formula	symmetry	theory	result
tetragonal scandium cobalt arsenide ScCo2As2	P4/nmm	r2SCAN	electrons per atom (filled shells, Sc 3d) 1.9; band centre from the Fermi level (filled shells, Sc 3d) -2.29 eV; electrons per atom (filled shells, Co 3d) 8.0; band centre from the Fermi level (filled shells, Co 3d) -1.96 eV; electrons per atom (filled shells, As 4s) 1.6; band centre from the Fermi level (filled shells, As 4s) -12.33 eV
monoclinic Mg2Pd3Ga2 intermetallic	C2/m	r2SCAN	electrons per atom (filled shells, Pd 4d) 9.5; band centre from the Fermi level (filled shells, Pd 4d) -3.47 eV; electrons per atom (filled shells, Ga 4s) 1.2; band centre from the Fermi level (filled shells, Ga 4s) -6.62 eV; electrons per atom (filled shells, Ga 4p) 2.3; band centre from the Fermi level (filled shells, Ga 4p) -3.11 eV
monoclinic ZrLi2GeSe4	P2/m	r2SCAN	electrons per atom (filled shells, Zr 4d) 2.6; electrons per atom (filled shells, Ge 4s) 1.9; band centre from the valence band top (filled shells, Ge 4s) -6.76 eV; electrons per atom (filled shells, Ge 4p) 1.9; electrons per atom (filled shells, Se 4p) 4.7; band centre from the valence band top (filled shells, Se 4p) -3.16 eV
Cs2TlLuF6	Fm-3m	r2SCAN	electrons per atom (filled shells, Cs 5p) 5.9; band centre from the valence band top (filled shells, Cs 5p) -6.89 eV; electrons per atom (filled shells, Tl 6s) 1.8; band centre from the valence band top (filled shells, Tl 6s) -2.10 eV; electrons per atom (filled shells, Tl 6p) 0.5; band centre from the valence band top (filled shells, Tl 6p) -3.97 eV
AuCu3-type Pt3Pu	-	r2SCAN	electrons per atom (filled shells, Pu 6d) 2.8; band centre from the Fermi level (filled shells, Pu 6d) -4.07 eV; electrons per atom (filled shells, Pu 5f) 5.1; band centre from the Fermi level (filled shells, Pu 5f) -1.63 eV; electrons per atom (filled shells, Pt 5d) 8.9; band centre from the Fermi level (filled shells, Pt 5d) -3.44 eV
orthorhombic yttrium antimonide YSb3	Pmm2	r2SCAN+rVV10	electrons per atom (filled shells, Y 4d) 1.9; band centre from the Fermi level (filled shells, Y 4d) -2.76 eV; electrons per atom (filled shells, Sb 5s) 1.7; band centre from the Fermi level (filled shells, Sb 5s) -9.26 eV; electrons per atom (filled shells, Sb 5p) 3.4; band centre from the Fermi level (filled shells, Sb 5p) -2.78 eV
rhombohedral Al2NiGeO6	R3	r2SCAN+U	electrons per atom (filled shells, Ge 4p) 1.0; band centre from the valence band top (filled shells, Ge 4p) -4.98 eV; electrons per atom (filled shells, O 2p) 5.1; band centre from the valence band top (filled shells, O 2p) -3.18 eV
tetragonal barium bismuth oxide Ba8Bi4O17	I4mm	r2SCAN	electrons per atom (filled shells, O 2p) 5.2; band centre from the valence band top (filled shells, O 2p) -2.35 eV
Cu2AuGe4	C2/m	r2SCAN	electrons per atom (filled shells, Ge 4p) 2.7; band centre from the Fermi level (filled shells, Ge 4p) -3.85 eV
Ta5Pd2	I4/mmm	r2SCAN	electrons per atom (filled shells, Ta 5d) 4.0; band centre from the Fermi level (filled shells, Ta 5d) -2.05 eV; electrons per atom (filled shells, Pd 4d) 9.2; band centre from the Fermi level (filled shells, Pd 4d) -3.68 eV
GdLu3S6	P21/m	r2SCAN	electrons per atom (filled shells, S 3p) 4.7; band centre from the valence band top (filled shells, S 3p) -2.40 eV
tetragonal yttrium rhodium iridium carbide YRh2IrC	P4/mmm	r2SCAN	electrons per atom (filled shells, Y 4d) 2.0; band centre from the Fermi level (filled shells, Y 4d) -3.47 eV; electrons per atom (filled shells, Rh 4d) 8.2; band centre from the Fermi level (filled shells, Rh 4d) -2.97 eV; electrons per atom (filled shells, Ir 5d) 7.7; band centre from the Fermi level (filled shells, Ir 5d) -3.51 eV